Simulation summary

Pd2ZrAl in P63/mmc by r²SCAN -> wavelength of the reflectance dip 700 nm, minimum reflectance of the dip 31 %
UPt₃ in P6₃/mmc by r²SCAN -> wavelength of the reflectance dip 440 nm, minimum reflectance of the dip 47 %